DFT results

Within r2SCAN, Zr4ON (I41md) is found to have a total magnetic moment per atom of 0.00 Bohr magnetons per atom.

Within r2SCAN, TaW2Ge (C2/m) is found to have a total magnetic moment per atom of 0.00 Bohr magnetons per atom.

Within r2SCAN, Ca2Os2O7 (Fd-3m) is found to have a total magnetic moment per atom of 0.00 Bohr magnetons per atom.

Within r2SCAN, Pd5B (P21/c) is found to have a total magnetic moment per atom of 0.00 Bohr magnetons per atom.

Ta6Mo5Pt (Immm) was studied in r2SCAN, where its total magnetic moment per atom equals 0.00 Bohr magnetons per atom.

Within PBEsol, NaTbSe2 (R-3m) (+3% (11-20) biaxial strain, out-of-plane dimension fixed) is found to have a total magnetic moment per atom of 1.50 Bohr magnetons per atom.

Within r2SCAN, NaMgP (P63mc) is found to have a total magnetic moment per atom of 0.00 Bohr magnetons per atom.

Within r2SCANh, NaSrCaGeN3 (C2/m) is found to have a total magnetic moment per atom of 0.00 Bohr magnetons per atom.